According to DFT (r2SCAN), SrLaCo intermetallic (Cmcm) has a volume of the conventional unit cell (12 atoms) of 404.4 Å³.

According to DFT (r2SCAN), Sn3Se2Te (Immm) has a unit cell volume of 347.0 Å³, a number of atoms in the cell of 12 and a volume per atom of 28.91 Å³.